According to r²SCAN, a statistically disordered mixed crystal of Zr₂Si₀.₇₅Ir₀.₂₅ (I4/mcm, #140) has an alloy formation energy relative to the end members of 38.4 meV atom⁻¹, a solid-solution interaction parameter W of 0.614 eV per shared site, a spin magnetisation per atom of 0.00 μB per atom, a density of 7.12 g/cc and a deviation from Vegard's law, (V − V_Vegard)/V_Vegard of -0.5 %. At the r²SCAN level, CoKOsP₂ (I-4m2, #119) shows a ρλ product along the least favorable axis of 106 ×10⁻¹⁶ Ω m². According to r²SCAN, Sc3Se2S (Immm) has an average net Bader charge per Sc atom of 1.59 e, an average net Bader charge per Se atom of -1.50 e and an average net Bader charge per S atom of -1.77 e. According to r²SCAN, the (001) surface of SrMnRhGe2 (I-4m2) (ending in half a plane of Sr over Ge) has an electron work function of 2.19 eV. At the r²SCAN level, Ac2Fe2GeSi3 (Amm2) shows a magnetic moment of 0.00 μB per atom. At the r²SCAN level, the Mössbauer signal from 99Ru nuclei in RuY₃Zn (Fmmm, #69) shows a ruthenium isomer shift referenced to metallic ruthenium of 0.14 mm/s, a Ru quadrupole coupling constant of -0.93 mm/s, a Vzz at the Ru nucleus of -12.1 ×10²¹ V/m² and an EFG asymmetry parameter η at the Ru site of 0.35. At the r2SCAN+rVV10 level, YMgScSe4 (Imma) (at 600 K) shows a frequency at 50% cumulative lattice thermal conductivity for 100 nm grains of 46 1/cm and a frequency at 90% cumulative lattice thermal conductivity for 100 nm grains of 132 1/cm. According to r2SCAN+U, Np3O8 (Cmmm) has a ΔE_hull of 42 meV atom⁻¹ and a density of 8.40 g/cc. At the r²SCAN level, Ag₂AsAuS₄ (I-4, #82) shows an As–S nearest-neighbor distance of 2.22 angstrom, an Au–S nearest-neighbor distance of 2.48 angstrom and an Ag–S nearest-neighbor distance of 2.54 angstrom. At the rVV10 level, the point defect Se_I (3-fold site) in I₄In₂Sr (C2/m, #12) (site fraction 1/20) (remark: doubtful: the moment doesn't fit the electron count, so bands are partly filled on this k-mesh) shows a theoretical widest DOS gap near the Fermi level EF of 1.667 eV and a theoretical highest occupied to lowest unoccupied eigenvalue gap of 0.000 eV. At the r²SCAN level, CaAl2 (Imma) shows a R at λ = 450 nm of 63 %, a R at λ = 550 nm of 62 %, a R at λ = 633 nm of 57 % and a R at λ = 650 nm of 57 %. At the GGA-PBEsol level, the point defect V_N[0] (next to 3 Ta and 3 W) in N₃Ta₂W (P-6m2, #187) (supercell of 24 atoms) shows a N(E) within ~0.4 eV of EF of 0.256 states/eV per atom. According to r²SCAN, a dilute Cu solute in ZnFe3N4 (P-43m) has an E_sol(Cu) of 1.22 eV, an E_sol(Cu) at the solubility limit of 1.47 eV, a lattice volume change per dissolved copper atom of -2.9 Å3 and a heat of solution at saturation minus that from the element of 0.25 eV. According to r²SCAN, Sc3MgHf (P21/m) has a density of 4.73 g/cc. At the r2SCAN+rVV10 level, cadmium diarsenide (P4₁2₁2, #92) shows an ω_max of 269 1/cm, an average phonon frequency of 149 1/cm, a Debye temperature θD from the average phonon frequency of 286 K, a max. phononic bandgap width of 20 1/cm, a zero-point energy (ZPE) of 27.7 meV atom⁻¹ and a specific heat capacity at constant volume cV (T = 298 K) of 0.270 J/(g K). At the r²SCAN level, B₂NP (P-4m2, #115) (biaxially strained by -1.2% in the (110) plane) shows a V/N of 8.4 Å^3/atom. According to r2SCAN+rVV10, BrClCs₆O₂ (R3, #146) has an energy offset between the first and second valence bands of 0.00 eV. At the HSE06 with spin–orbit coupling level, positive charge carriers (holes) in Ba₂S₂Se₂Ti (I4/mmm, #139) shows a Seebeck coefficient at 300 K and a carrier concentration of 1e+18 cm⁻³ of 446 uV/K, a Seebeck coefficient at 300 K and a carrier concentration of 1e+19 cm⁻³ of 255 uV/K, a Seebeck coefficient at 300 K and a carrier concentration of 1e+20 cm⁻³ of 102 uV/K and a Seebeck coefficient at 300 K and a carrier concentration of 1e+21 cm⁻³ of 64 uV/K. According to PET-OMat-S (machine-learned potential), the (11-20) surface plane of AlHf₄N₂Zn (P-6m2, #187) (slab thickness = 8.0 Å) has a γ_surf of 1.80 J m⁻². At the HSE06 level, AgPu₂RbS₄ (Cmcm, #63) shows a theoretical direct band gap of 1.49 eV. At the HSE06 with spin–orbit coupling level, ThGeTe (I4/mmm) shows a 600 K thermoelectric power (TEP) without doping of -10 uV/K. According to r2SCAN with spin–orbit coupling, EuGe2-type calcium disilicide (P-3m1, #164) (remark: The undoped crystal's own electrons and holes change the coefficient by 10 μV/K or more up to 10²¹ per cm³ at 300 K, up to 10²¹ at 600 K and up to 10²¹ at 900 K, and the second set's often at heavier doping and lower temperature too. Those values, of which some even have their sign reversed, hang on the overlap, and on giving electrons and holes the same relaxation time. r2SCAN can close a real gap) has a 300 K thermoelectric power (TEP) without doping of -11 uV/K, a 600 K thermoelectric power (TEP) without doping of -22 uV/K and a 900 K thermoelectric power (TEP) without doping of -31 uV/K. According to HSE06, Hg₆SSe₄Te (Cm, #8) has a theoretical bandgap of 0.00 eV. At the GGA-PBEsol level, CuLaP₂ (I-4m2, #119) shows a V/N of 18.6 Å^3/atom. At the r²SCAN level, the point defect V_Cu[0] in CuIrO₆Sr₃ (C2/c, #15) (in the copper-rich limit) shows a defect formation energy without geometry optimisation of 2.16 eV and a ΔM_tot of 1 μ_B. According to r2SCAN+rVV10, BiSbSe₂Y₄ (P2/m, #10) has a ρλ product along the least favorable axis of 22.1 ×10⁻¹⁶ Ω m². At the r²SCAN level, Ca₆NPb₂ (Fm-3m, #225) shows an imaginary part of the dielectric constant due to interband transitions at 0.5 eV of 5.2, an imaginary part of the dielectric constant due to interband transitions at 0.75 eV of 5.5, an imaginary part of the dielectric constant due to interband transitions at 1 eV of 6.2, an imaginary part of the dielectric constant due to interband transitions at 1.25 eV of 6.8, an imaginary part of the dielectric constant due to interband transitions at 1.5 eV of 10 and an imaginary part of the dielectric constant due to interband transitions at 2 eV of 19. At the r2SCAN with spin–orbit coupling level, electrons as charge carriers in As₃Ru₂Sb (Pm, #6) (remark: The undoped crystal's own electrons and holes change the coefficient by 10 μV/K or more up to 10¹⁸ per cm³ at 300 K, up to 10¹⁹ at 600 K and up to 10²⁰ at 900 K, and the second set's often at heavier doping and lower temperature too. Those values, of which some even have their sign reversed, hang on the gap, and on giving electrons and holes the same relaxation time. r2SCAN usually makes a gap too narrow. HSE06 gives these bands a gap of 0.64 eV) shows a Seebeck coefficient at 900 K and a carrier concentration of 1e+18 cm⁻³ of 27 uV/K, a Seebeck coefficient at 900 K and a carrier concentration of 1e+19 cm⁻³ of -13 uV/K, a Seebeck coefficient at 900 K and a carrier concentration of 1e+20 cm⁻³ of -222 uV/K and a Seebeck coefficient at 900 K and a carrier concentration of 1e+21 cm⁻³ of -145 uV/K. At the r2SCAN+rVV10 level, HoBr2Cl (C2/m) shows a V/N of 32.8 Å^3/atom. According to r2SCAN+U, CaLaNiO4 (I4mm) has a La 5d PDOS per atom integrated over occupied states of 1.2, a centroid of the occupied La 5d PDOS (EF = 0) of -3.19 eV, a La 4f PDOS per atom integrated over occupied states of 0.2, a centroid of the occupied La 4f PDOS (EF = 0) of -2.31 eV, a Ni 3d PDOS per atom integrated over occupied states of 8.0 and a centroid of the occupied Ni 3d PDOS (EF = 0) of -3.89 eV. At the GGA-PBEsol level, nickel(II) sulfide (F-43m, #216) shows a density of 4.921 g/cc, an average distance from each atom to its closest neighbor of 2.151 angstrom, a length of lattice vector a of 4.966 angstrom and a shortest distance between nickel and a neighbouring atom of 2.151 angstrom. When NiS (rhombohedral, R3m) is measured, the density is 5.374 g/cm³ (calculated from X-ray cell). According to r²SCAN, the (100) surface plane of CoFeSi₂ (P2₁, #4) (remark: on (100), next to Co) has a DFT-r2SCAN reaction barrier for H₂ dissociation from the adsorbed molecular precursor of 0.13 eV, a r2SCAN dissociative adsorption energy of H₂ (adjacent fragments) of -0.58 eV and a H₂ dissociation TS energy (r2SCAN) of -0.55 eV.